{"compound": "MoFeP", "space_group": "P-62m", "method": "r2SCAN", "field gradient Vzz (Mo) [×10²¹ V/m²]": -7.52, "field gradient's asymmetry (Mo)": 0.20, "quadrupole coupling size (Mo) [MHz]": 4.00, "highest NQR line (Mo) [MHz]": 1.19, "field gradient Vzz (Fe) [×10²¹ V/m²]": -1.14, "field gradient's asymmetry (Fe)": 0.94}
{"compound": "Hf2ON2", "space_group": "P1, No. 1", "system": "vacancy on the N sublattice, 1a site at (0.98, 0.2, 0.92)", "method": "r²SCAN with HSE06 band edges", "remark": "further charges may be stable", "zero phonon line (hole capture at charge +1) [eV]": 1.86, "relaxation energy (hole capture at charge +1) [eV]": 0.65, "mean phonon energy (hole capture at charge +1) [meV]": 49, "emission peak if radiative (hole capture at charge +1) [eV]": 1.21}
{"compound": "VWRu4CuGe", "space_group": "P4/mmm, No. 123", "method": "r2SCAN", "bulk modulus [GPa]": 275}
{"compound": "SrCu2O4", "space_group": "I41/a, No. 88", "method": "r2SCAN", "static dielectric constant": 11.3}
{"compound": "Ca6HfO8", "space_group": "Fm-3m, No. 225", "system": "Nb substituting for Hf", "method": "HSE06", "transition level above valence band (+1/0) [eV]": 4.31, "transition level below conduction band (+1/0) [eV]": 1.54, "transition level above valence band (0/-1) [eV]": 5.04, "transition level below conduction band (0/-1) [eV]": 0.80, "transition level above valence band (-1/-2) [eV]": 5.58, "transition level below conduction band (-1/-2) [eV]": 0.27}
{"compound": "CaZn4SeTe4", "space_group": "Imm2, No. 44", "method": "PET-MAD-S 1.6+D3(BJ) (machine-learned potential)", "lowest optical phonon at the zone centre (negative if imaginary) [cm⁻¹]": 18.45}
{"compound": "Sc4Rh3Au", "space_group": "P4/mmm, No. 123", "method": "r2SCAN", "unscreened plasma energy of free electrons [eV]": 4.86, "least unscreened plasma energy over polarisations [eV]": 4.50, "lowest plasmon [eV]": 11.14, "plasmonic quality −ε1/ε2 at 633 nm": 0.72, "sunlight absorbed by an opaque piece [%]": 40, "daylight through a 10 nm film [%]": 51}
{"compound": "Ga2SiSe", "space_group": "I-42d, No. 122", "system": "Si on the Ga site, Δμ at the growth limit of lowest defect ΔH_f", "method": "r²SCAN with HSE06 band edges", "formation energy with Fermi level at valence band top (charge +1) [eV]": 0.19, "formation energy with Fermi level at valence band top (charge -1) [eV]": 3.31}